DFT results

KFeCrF₆ (C2/c) by r2SCAN+U → magnetic moment per atom 0.78 μ_B/atom
AuAsO₄ (C2/c) by DFT (r2SCAN) → bulk modulus 28 GPa
HfMnSiH (P4/nmm) by DFT (r2SCAN) → crystal density 9.23 g/cm³, energy relative to the most stable decomposition products -2 meV per atom, E_coh per atom 4.71 eV atom⁻¹, D(EF) 0.27 per eV per atom
SrLa₂ZrO₆ (R3) by DFT (r2SCAN) → single-axis rms displacement u_rms (Sr, 298 K) 0.083 Å, single-axis rms displacement u_rms (La, 298 K) 0.080 Å, single-axis rms displacement u_rms (Zr, 298 K) 0.069 Å, single-axis rms displacement u_rms (O, 298 K) 0.095 Å
Tl₂VF₅ (C2/c) by r2SCAN+U → Weiss constant θ -14 K
FeNiB (Pnma) by DFT (r2SCAN) → ΔHf -0.26 eV atom⁻¹
P4/nmm ZrSiSe(001) on Fm-3m TiN(100) by r2SCAN+rVV10 → interfacial work of separation 0.857 J m⁻², shortest nearest-neighbor distance across the interface 2.90 Å, contact potential 2.22 eV
TiGe2O6 (C2/c) by r2SCAN shifted to the HSE06 gap → index of refraction for c-polarized light (589 nm) 1.85, nb(589 nm) 1.89, refractive index at 589 nm normal to the bc plane 1.96
gallium(III) nitride, Nᵢ–P_N center by hybrid DFT (HSE06) → Eb for Fermi energy at mid-gap (positive = bound) 0.09 eV, Eb for Fermi energy at the conduction band edge (positive = bound) 0.04 eV, Eb for neutral pair from neutral constituents (positive = bound) 0.28 eV
InₓGa₁₋ₓAs (x = 0.25)–InₓAl₁₋ₓAs (x = 0.1875) heterointerface on a (001) GaAs substrate by HSE06 + SOC → CBM of the second layer relative to the first layer 0.403 eV, VBM of the first layer relative to the second layer 0.495 eV, calculated Eg(first layer) 0.950 eV, calculated Eg(second layer) 1.848 eV
Cu₂IrGa (F4̄3m) by DFT (r2SCAN) → ε2^inter(0.5 eV) 58, ε2^inter(0.75 eV) 25, ε2^inter(1 eV) 21, ε2^inter(1.25 eV) 16, ε2^inter(1.5 eV) 17, ε2^inter(2 eV) 16
Na3Tm3TeSe8 (R-3m) by r2SCAN+rVV10 → conduction-band effective mass 0.35 mₑ
SrHg₂F₈ (I4̄), temperature: 300 by Boltzmann equation in r2SCAN → average phonon linewidth-to-frequency ratio at 300 K from the Boltzmann transport equation with r2SCAN 7.81 %, fraction of the phonon thermal conductivity carried by interband tunneling at 300 K (r2SCAN BTE) 59.69 %
Zn3MoN4 (Pmn21) by DFT (r2SCAN) → convex hull distance ΔE_hull 0.0 meV per atom, E_coh per atom 4.01 eV atom⁻¹, crystal density 5.97 g/cm³
BaMn₂Fe₄O₁₁ (Cc) by r2SCAN+U → Pugh's ratio B/G 2.00, longitudinal acoustic velocity 7.14 km/s, shear-wave speed cs 3.91 km/s, mean sound velocity vm 4.36 km/s, Debye temp. 586 K, minimum lattice thermal conductivity 1.7 W/(m K)
Hf₆GaSn₂ (P6̄2m) by DFT (r2SCAN) → C11 227 GPa, C12 80.0 GPa, C13 88.7 GPa, C33 164 GPa, C44 84.3 GPa
Pm-3m SrMg(111) on I41/a SrAu2O4(100) by r2SCAN+rVV10 → shortest nearest-neighbor distance across the interface 1.95 Å, interface dipole barrier -2.02 eV
TlH₆As₃O₁₁ (C2/m) by DFT (r2SCAN) → mean Tl Bader volume 33.0 Å3, mean H Bader volume 1.4 Å3, mean As Bader volume 7.3 Å3, mean O Bader volume 16.8 Å3
RbCaFe₄As₄(101) slab (P4/mmm), outermost layer As, subsurface As and Fe by DFT (r2SCAN) → half the trace of the surface stress tensor (tensile positive) 0.1 N/m
Ti7Pd (I4/mmm) by DFT (r2SCAN) → ρλ product along the least favorable axis 25.5 ×10⁻¹⁶ Ω m²
Ag2GaBSe4 (I-4), (110) surface by DFT (r2SCAN) → γ_surf 0.55 J m⁻²
Fm-3m Pd(100) on P-42m AgIn5Se8(001) by r2SCAN+rVV10 → shortest nearest-neighbor distance across the interface 2.39 Å, interface dipole barrier -0.103 eV
Sr₂Mn₂SnO₈ (C2/m) by r2SCAN+U → Néel transition temperature 13 K, mean-field ordering temperature 40 K, Weiss constant θ 33 K, magnon bandwidth 16 meV, maximum magnon velocity 0.52 km/s, spin-wave velocity along the slowest direction 0.28 km/s
SrZrPd₂Sb₂ (P3̄m1) by DFT (r2SCAN) → Sb 5p electron count per atom (filled states) 4.0, band center ε_5p − EF of occupied Sb states -3.28 eV